First-principles data

[a learned potential, quasi-harmonic to first order, at constant pressure, on a structure that the potential relaxed and DFT didn't] CuMg5Li2 (P4/mmm, no. 123): MLIP-predicted specific heat at constant pressure at 300 K = 188.0 J/(mol K)
[PET-MAD, quasi-harmonic to first order, at constant pressure (on a structure that the potential relaxed and DFT didn't)] HfZr (Pnma): MLIP-predicted specific heat at constant pressure at 300 K = 48.8 J/(mol K)
[a learned potential, quasi-harmonic to first order, at constant pressure, on a structure that the potential relaxed and DFT didn't] AuPdTa (Pnma, no. 62): MLIP-predicted specific heat at constant pressure at 300 K = 73.5 J/(mol K)
[PET-MAD, quasi-harmonic to first order, at constant pressure (on a structure that the potential relaxed and DFT didn't)] ZnLaPO (P4/nmm, no. 129): MLIP-predicted specific heat at constant pressure at 300 K = 90.8 J/(mol K)
[a learned potential, quasi-harmonic to first order, at constant pressure, on a structure that the potential relaxed and DFT didn't] Sm2GeMoO8 (I-4m2): MLIP-predicted specific heat at constant pressure at 300 K = 229 J/(mol K)
[a learned potential, quasi-harmonic to first order, at constant pressure, on a structure that the potential relaxed and DFT didn't] PbSr2Na2O5 (C2/m, no. 12): MLIP-predicted specific heat at constant pressure at 300 K = 220 J/(mol K)
[PET-OMAD, quasi-harmonic to first order, at constant pressure (on a structure that the potential relaxed and DFT didn't)] Sn2PtOsNb2 (P-4m2, no. 115): MLIP-predicted specific heat at constant pressure at 300 K = 143.4 J/(mol K)
[a learned potential, quasi-harmonic to first order, at constant pressure, on a structure that the potential relaxed and DFT didn't] Zn2Ir5SiB2 (P4/mbm, no. 127): MLIP-predicted specific heat at constant pressure at 300 K = 221 J/(mol K)